Calculated properties

At the PBE+D4 level, CdTe5 (space group Pmna, no. 53) shows a cell volume V of 380.3 Å³ and a number of atoms in the cell of 12.

According to r²SCAN+rVV10+SOC, Sn4F4I3Br (space group Cm, no. 8) has a cell volume V (24 atoms) of 620.0 Å³ and a volume per atom of 25.83 Å³.

At the optB88-vdW level, Cs2AgAuCl6 (space group I4/mmm) shows a cell volume V of 558.1 Å³ and a number of formula units Z of 2.

At the SevenNet-0 (machine-learned potential) level, BaTaO3 (space group Pm-3m, no. 221) shows a cell volume V of 70.89 Å³, a number of atoms in the cell of 5 and a volume per atom of 14.18 Å³.